{"compound": "Ba2Au4SnBi3", "space_group": "P-4m2", "method": "r2SCAN+rVV10", "Ba 5p PDOS per atom integrated over occupied states": 6.0, "occupied Ba 5p band centre relative to EF [eV]": -14.04, "Au 5d PDOS per atom integrated over occupied states": 9.7, "occupied Au 5d band centre relative to EF [eV]": -4.77, "Sn 5s PDOS per atom integrated over occupied states": 1.7, "occupied Sn 5s band centre relative to EF [eV]": -7.08}
{"compound": "Pb2O3", "space_group": "R-3", "system": "at 300 K", "method": "r2SCAN+rVV10", "median group velocity vg of the heat carriers in the most thermally resistive direction [km/s]": 0.82, "median relaxation time τ of the heat carriers in the most thermally resistive direction [ps]": 18}
{"compound": "Sr₃PbS₄", "space_group": "#139", "method": "a fit to the RPA's screening (on r2SCAN's bands)", "range-separation parameter μ [Å⁻¹]": 1.22}
{"compound": "V2C", "space_group": "P-31m", "method": "SOGGA11", "D(E) averaged from about 0.2 eV below to about 0.2 eV above EF [states/eV per atom]": 0.594, "G_Hill [GPa]": 118.8, "Hill-averaged Young's modulus [GPa]": 302.2, "C11 [GPa]": 380.8, "C12 [GPa]": 158.0, "C13 [GPa]": 126.2}
{"compound": "RbMg₃ZnPAs₂", "space_group": "#25", "method": "LAK", "formation energy [eV/atom]": -0.7}
{"compound": "ScRhAgIn", "space_group": "#216", "method": "r²SCAN", "modulus of rigidity [GPa]": 37.5, "modulus of elasticity [GPa]": 102, "transverse contraction ratio": 0.36, "ρ_calc [g/cm3]": 8.68, "hydrostatic bulk modulus [GPa]": 126, "universal elastic anisotropy index": 1.6}
{"compound": "Ca2HfS4", "space_group": "I4/mmm", "method": "PBE0", "theoretical energy gap [eV]": 1.8}
{"compound": "La8GeAs5", "space_group": "I-4", "method": "r2SCAN+rVV10", "plasma frequency [eV]": 2.11, "r.m.s. Fermi speed [×10⁵ m/s]": 2.18, "product of resistivity and mean free path [×10⁻¹⁶ Ω m²]": 25.4, "smallest intraband plasma frequency [eV]": 2.09, "maximum Drude plasma frequency [eV]": 2.15, "ρ × λ (best axis) [×10⁻¹⁶ Ω m²]": 25.4}
{"compound": "ordered Sn₀.₅Ge₀.₅O₂", "space_group": "#65", "system": "p-type conduction", "method": "HSE06 + SOC", "absolute Seebeck coefficient S(T = 900 K) at doping level N = 1e+18 cm⁻³ [uV/K]": 696, "absolute Seebeck coefficient S(T = 900 K) at doping level N = 1e+19 cm⁻³ [uV/K]": 498, "absolute Seebeck coefficient S(T = 900 K) at doping level N = 1e+20 cm⁻³ [uV/K]": 304, "absolute Seebeck coefficient S(T = 900 K) at doping level N = 1e+21 cm⁻³ [uV/K]": 139}
{"compound": "Li5TaO5", "space_group": "C2/m", "system": "O vacancy, site 4i at 0.16 0 0.82", "method": "r2SCAN with HSE06 band edges", "charge-state transition level (+2/+1) referenced to the VBM [eV]": 3.75, "charge-state transition level (+2/+1) under the CBM [eV]": 1.61, "charge-state transition level (+1/0) referenced to the VBM [eV]": 4.48, "charge-state transition level (+1/0) under the CBM [eV]": 0.89, "charge-state transition level (0/-1) referenced to the VBM [eV]": 4.96, "charge-state transition level (0/-1) under the CBM [eV]": 0.41}
{"compound": "Zn₂GeSiP₄", "space_group": "#82", "system": "point defect Tb_Zn, Wyckoff 2c, x = 0, y = 0.5, z = 0.25, in the chemical potential limit that most favors the defect", "method": "r2SCAN with HSE06 band edges", "formation energy for EF in the middle of the band gap [eV]": 2.37}
{"compound": "ordered Ba₁.₅Ca₀.₅Ge", "space_group": "#72", "method": "r²SCAN", "electron band mass [m_e]": 0.21}
{"compound": "zircon-type YAsO4", "space_group": "I41/amd", "system": "Zr on Y's site, in the growth that favours it most", "method": "r2SCAN with HSE06 band edges", "formation energy at the VBM for charge state +1 [eV]": -2.97, "formation energy at the VBM for charge state -1 [eV]": 6.34}
{"compound": "C₁₄H₁₄N₂O", "space_group": "#2", "method": "r2SCAN+rVV10", "average Bader charge of C [e]": 0.23, "average Bader charge of H [e]": 0.05, "average Bader charge of O [e]": -1.24, "average Bader charge of N [e]": -1.31}
{"compound": "Ni₃AgAl₄", "space_group": "#123", "system": "(110)-oriented surface, film 8.1 angstroms in thickness", "method": "HSE06", "vacuum work function [eV]": 4.7}
{"compound": "RuAsTe", "space_group": "#14", "method": "r²SCAN", "energy above the convex hull [meV per atom]": 0.0, "cohesive energy [eV/atom]": 4.29, "ρ_calc [g/cm3]": 8.43, "ΔEf with SOC [eV/atom]": -0.468, "experiment": "density 8.58 g/cm³ (arsenopyrite type, 298 K, X-ray density)"}
{"compound": "BaEr₂CoO₅", "space_group": "#71", "method": "r2SCAN+U", "maximum atomic-sphere spin moment excluding 4f moments [μB]": 2.44}
{"compound": "Ba2Pd6AlP", "space_group": "R-3m", "method": "r²SCAN", "Ba 5p PDOS per atom integrated over occupied states": 6.0, "occupied Ba 5p band centre relative to EF [eV]": -13.38, "Pd 4d PDOS per atom integrated over occupied states": 9.5, "occupied Pd 4d band centre relative to EF [eV]": -2.59, "Al 3p PDOS per atom integrated over occupied states": 2.2, "occupied Al 3p band centre relative to EF [eV]": -2.39}
{"compound": "Ge₄SSeTe₂", "space_group": "#160", "system": "pressurized to 3 GPa", "method": "r²SCAN", "a-axis length [Å]": 3.983, "lattice parameter c [Å]": 40.53, "ρ_calc [g/cm3]": 5.875, "average nearest-neighbor distance [Å]": 2.687}
{"compound": "hexagonal GaN(112̄0)/trigonal GeO₂(101̄0) interface", "method": "r2SCAN+rVV10 with HSE06 band edges", "valence band offset (GaN relative to GeO₂) [eV]": 1.64, "conduction band offset (GaN relative to GeO₂) [eV]": -0.590}
{"compound": "CaIr₂Pb₇", "space_group": "#139", "method": "r²SCAN", "theoretical energy gap [eV]": 0.0}
{"compound": "LaY₇O₁₂", "space_group": "#15", "method": "r²SCAN", "EFG tensor eigenvalue Vzz for La [×10²¹ V/m²]": 26.7, "ηQ(La)": 0.10, "magnitude of CQ(La) [MHz]": 133, "highest nuclear quadrupole resonance frequency of lanthanum [MHz]": 28.5}
{"compound": "Na2SrGdF8", "space_group": "I-4m2", "method": "r²SCAN", "magnitude of CQ(Gd) [MHz]": 21.4, "highest nuclear quadrupole resonance frequency of gadolinium [MHz]": 10.7, "EFG tensor eigenvalue Vzz for F [×10²¹ V/m²]": 3.72, "ηQ(F)": 0.48}
{"compound": "RuPt5", "space_group": "P4/mmm", "method": "Meep, on r2SCAN", "extinction ratio of the wire-grid polariser at a wavelength of 193 nm [dB]": 10.6, "optical transmission through the wire-grid polarizer (WGP) at 193 nm [%]": 23}
{"compound": "Rh(111)/polar orthorhombic hafnia-structured HfO₂(210) interface", "method": "r2SCAN+rVV10", "remark": "this method failed a lab check: a work of adhesion's change between two substrates", "W_sep [J m-2]": 1.46, "interfacial work of adhesion (bounded above by 2γ of the metal) [J m-2]": 1.46, "contact angle θ [degrees]": 117}
{"compound": "TbCrB₄", "space_group": "#55", "method": "r²SCAN", "shortest B–B bond length [Å]": 1.72, "minimum chromium–boron bond distance d_min [Å]": 2.28, "minimum terbium–boron bond distance d_min [Å]": 2.63}
{"compound": "TlSc(SO₄)₂", "space_group": "#12", "method": "r²SCAN", "formation energy [eV/atom]": -2.0}
{"compound": "Mg₂Au₂Ga₃", "space_group": "#12", "method": "r²SCAN", "remark": "metallic, and in good metals electrons carry most of the heat", "B/G ratio": 3.32, "speed of longitudinal sound waves [km/s]": 3.70, "vt [km/s]": 1.72, "average elastic wave velocity vm [km/s]": 1.93, "θD [K]": 219, "lower limit of lattice thermal conductivity [W m⁻¹ K⁻¹]": 0.57}
{"compound": "ordered In₀.₂Ga₀.₈Sb", "space_group": "#160", "system": "point defect Mg_Ga", "method": "the study of a defect (r2SCAN+rVV10, against HSE06's band edges)", "defect formation energy at mid-gap under the most favorable growth conditions [eV]": 0.25}
{"compound": "phosphorus pentabromide (PBr₅)", "space_group": "#57", "method": "r2SCAN+rVV10", "energy above the convex hull [meV per atom]": 0.0, "cohesive energy [eV/atom]": 2.17, "ρ_calc [g/cm3]": 3.65, "experiment": "density 3.61 g/cm³ (orthorhombic, 298 K)"}
{"compound": "Yb₄Cu₂Sn₅", "space_group": "#59", "method": "r²SCAN", "Yb 5d PDOS per atom integrated over occupied states": 1.8, "occupied Yb 5d band centre relative to EF [eV]": -3.22, "Yb 4f PDOS per atom integrated over occupied states": 13.7, "occupied Yb 4f band centre relative to EF [eV]": -0.29, "Cu 3d PDOS per atom integrated over occupied states": 9.7, "occupied Cu 3d band centre relative to EF [eV]": -3.33}
{"compound": "titanium dioxide(B)", "space_group": "#12", "method": "PBEsol", "formation energy [eV/atom]": -3.2, "experiment": "TiO2 (rutile, P42/mnm): formation enthalpy -912.7 kJ/mol, or -3.153 eV/atom (298 K)"}